DFT results

HSE06 run on TaP4 in No. 15 finished: calculated fundamental gap including spin–orbit effects = 0.00 eV
r²SCAN+U run on Ce3BiO4 in No. 123 finished: calculated fundamental gap including spin–orbit effects = 0.00 eV
HSE06 run on Al3.5In0.5C3 in No. 166, disordered solid solution finished: calculated fundamental gap including spin–orbit effects = 2.06 eV
r²SCAN+rVV10 run on Rb3U2PuS6 in C2/m finished: calculated fundamental gap including spin–orbit effects = 0.00 eV
r²SCAN run on YMg2Rh4Sn in No. 166 finished: calculated fundamental gap including spin–orbit effects = 0.00 eV
r²SCAN run on SrPt3Ga4 in No. 123 finished: calculated fundamental gap including spin–orbit effects = 0.00 eV
HSE06 run on Na2BaCd2Sn2 in No. 166 finished: calculated fundamental gap including spin–orbit effects = 0.00 eV
HSE06 run on In0.633Ga0.367N in P63mc, random alloy finished: calculated fundamental gap including spin–orbit effects = 1.35 eV, calculated band-gap bowing = 1.07 eV
HSE06 run on InMo3Te3 in No. 176 finished: calculated fundamental gap including spin–orbit effects = 0.00 eV; vs lab value: band gap 0 eV (a metal, no gap)
r²SCAN run on YPd7Te2 in No. 139 finished: calculated fundamental gap including spin–orbit effects = 0.00 eV
r²SCAN run on Ni5Ir4Si4 in No. 87 finished: calculated fundamental gap including spin–orbit effects = 0.00 eV
r²SCAN run on Mn2CoSnC in No. 12 finished: calculated fundamental gap including spin–orbit effects = 0.00 eV